DFT results

When LiIrS2 (#166) is calculated with r²SCAN+rVV10, the unit cell volume (hexagonal axes, 12 atoms) is 190.2 Å³.